| Formula | Theory | Remark | Result |
|---|---|---|---|
| FePt(101) on top of MgAg(111) | r²SCAN+rVV10 | - | work of separation per unit area 2.59 J m⁻²; shortest distance across the interface 2.66 Å; contact potential 0.87 eV |
| monoclinic Al2O3(100) on top of YCuO2(11-20) | r²SCAN+rVV10 | - | work of separation per unit area 1.10 J m⁻²; shortest distance across the interface 1.91 Å; interfacial dipole 0.966 eV |
| Fm-3m TaC(100) on Cmcm YSi(010) | r²SCAN+rVV10 | - | work of separation per unit area 1.72 J m⁻²; shortest distance across the interface 2.50 Å; contact potential 1.11 eV |
| cubic ZnS(110) on top of HfSiO4(101) | r²SCAN+rVV10 | - | work of separation per unit area 0.980 J m⁻²; shortest distance across the interface 2.02 Å; interfacial dipole 1.73 eV |
| YMg(100) on top of Sr3Ti2O7(001) | r²SCAN+rVV10 | this method failed a lab check: work of separation | work of separation per unit area 2.22 J m⁻² |
| AlF3(10-14) on top of trigonal SiO2(01-11) | r²SCAN+rVV10 | - | work of separation per unit area 1.14 J m⁻²; shortest distance across the interface 1.60 Å; interfacial dipole 1.61 eV |
| RuB2(110) on top of cubic GaN(110) | r²SCAN+rVV10 | this method failed a lab check: work of separation | work of separation per unit area 2.75 J m⁻² |
| Sn(100)/MgF2(101) interface | r²SCAN+rVV10 | this method failed a lab check: a work of adhesion's change between two substrates | interface separation energy 0.37 J m⁻²; work of adhesion (limited to the metal's work of cohesion) 0.37 J m⁻²; wetting angle 112 degrees |
| P6/mmm SrAg5(10-10) on Pmmn CuTe(001) | r²SCAN+rVV10 | - | work of separation per unit area 1.09 J m⁻²; shortest distance across the interface 2.82 Å; contact potential -1.58 eV |
| Cu(111) on top of P(010) | r²SCAN+rVV10 | this method failed a lab check: work of separation | work of separation per unit area 1.39 J m⁻² |
| HfMo2(110) on top of Pd5B2(100) | r²SCAN+rVV10 | - | work of separation per unit area 4.50 J m⁻²; shortest distance across the interface 2.19 Å; contact potential -0.73 eV |
| WC(10-10) on top of Ba3In2O6(001) | r²SCAN+rVV10 | this method failed a lab check: work of separation | work of separation per unit area 0.71 J m⁻² |